crystal  symmetry  method  result
Si₃P₄  No. 12  HSE06  conventional cell volume 614.0 Å³; number of atoms in the cell 28
CsCl-type BaTe  -  PET-OMAD-S (machine-learned potential)  conventional cell volume 72.85 Å³; number of formula units Z 1; volume per atom 36.42 Å³
ZnNaAs  No. 187  PBEsol  conventional cell volume (3 atoms) 67.18 Å³
TaIrPdNi  I-4m2  r2SCAN  conventional cell volume (Z = 2) 113.5 Å³
Ga₂NiCo₄Ir  No. 166  r2SCAN  conventional cell volume (hexagonal axes, Z = 3) 287.9 Å³; volume per atom 12.00 Å³
Ag₇Cu₂Co₅  No. 123  MACE-MPA-0 (machine-learned potential)  conventional cell volume 206.1 Å³; number of atoms in the cell 14
CsI₂F  No. 123  PET-MAD-S 1.6 (machine-learned potential)  conventional cell volume 154.7 Å³; number of formula units Z 1; volume per atom 38.67 Å³
Ag₂KCl₃  No. 71  GAM  conventional cell volume (12 atoms) 334.7 Å³; volume per atom 27.89 Å³
Al₄GaP₅  No. 44  PET-OMat-S+D3(BJ) (machine-learned potential)  conventional cell volume 404.8 Å³; number of formula units Z 2
ZrWN  Imma  r2SCAN  conventional cell volume (12 atoms) 162.5 Å³
ureyite (CrNaSi₂O₆)  -  r2SCAN+D4  conventional cell volume (Z = 4) 416.4 Å³
Ge  No. 63  HSE06  conventional cell volume (4 atoms) 77.04 Å³
PtPd₃Ca₂Si₄  No. 115  r2SCAN  conventional cell volume (10 atoms) 174.1 Å³
Ni₃Nb₂MgSb₄  No. 122  r2SCAN  conventional cell volume (40 atoms) 720.0 Å³
CuIrCo₂Sc₄  No. 166  r2SCAN  conventional cell volume (hexagonal axes, 24 atoms) 393.1 Å³
MoTi₄C₄N  No. 166  r2SCAN+rVV10  conventional cell volume (hexagonal axes) 298.8 Å³; number of formula units Z 3